DFT results

Interstitial O in ZnAl2O4 spinel in Fd-3m (in the growth that favours it most) was studied in r2SCAN with HSE06 band edges, where its ΔH_f (E_F = E_VBM + E_g/2) equals 3.92 eV.
Within r2SCAN with HSE06 band edges, a C substitutional on O in Sr₂PO₃N in Pnma (on the 8d position, fractional coordinates 0.23, 0.53, 0.33) is found to have a photoluminescence linewidth at room temperature for recombination of a valence-band hole with the defect in charge state -2 of 0.64 eV.
Within r2SCAN+SOC, YLuIn2Al4 in P4/mmm is found to have an electronic DOS in a window of about ±0.2 eV centered on the Fermi energy of 0.343 states/eV per atom.
Ag₂AuNpCl₈ in P1̄ was studied in r2SCAN+rVV10 shifted to the HSE06 gap, where its real part of the refractive index at 589 nm with the electric field 12° off the b axis equals 1.98, its RI at 589 nm (almost normal to the bc plane) equals 2.33 and its n (λ = 589 nm, E at 39° to c) equals 2.53.
Within DFT (r2SCAN), NbRuAu (100) in Cmcm (9.2-Å-thick slab) is found to have a γ_surf of 2.15 J/m2.
Ti₂Nb₃Ru₅ in C2/m was studied in SevenNet-l3i5 (machine-learned potential), where its bulk modulus B equals 226 GPa.
Within DFT (r2SCAN), a neutral Si vacancy in fluorite-type CoSi2 in Fm-3m (Si-rich) is found to have an unrelaxed defect formation energy of 2.70 eV and a ΔM_tot of 0.0 μB.
Pt₃CTe in P1̄ was studied in r2SCAN+rVV10, where its ρ equals 14.10 g/cm3, its E_compound − E_competing phases equals 114 meV per atom, its cohesive energy (E_coh) equals 5.75 eV/atom and its density of states at the Fermi level equals 0.55 per eV per atom.